Computed values

Q: What does r²SCAN give for La6Ir3Au in P21/m?
A: The N_5d(E_F) of La in states/(eV·La atom) is 0.66, the N_4f(E_F) of La in states/(eV·La atom) is 0.064, the N_5d(E_F) of Ir in states/(eV·Ir atom) is 0.11 and the N_5d(E_F) of Au in states/(eV·Au atom) is 0.040.